CdZn3O4 (P-43m) / r²SCAN+rVV10 / E_f -1.52 eV/atom
In4AlAsP4 (R3m) / DFT-PBEsol / E_f -0.25 eV/atom